DFT results

GaNi4La2P3 in No. 115; r²SCAN; ρλ along the worst axis: 28.0 ×10⁻¹⁶ Ω m²
Ba3Pd2Sb3 in Cmcm; r²SCAN+rVV10; computed E_gap with SO coupling: 0.00 eV
monolayer MoS2 supported on ZrSiS; r²SCAN+rVV10 with HSE06 band edges (remark: this method failed a lab check: a barrier's change between two contacts, against spectra); Schottky barrier height for electrons: 0.725 eV; Schottky barrier height for holes: 1.353 eV
Ta2Cr2O11 in No. 166; r²SCAN+rVV10; theoretical density: 5.08 g/cc; decomposition energy (negative if stable): -8 meV/atom; atomisation energy per atom: 6.08 eV atom⁻¹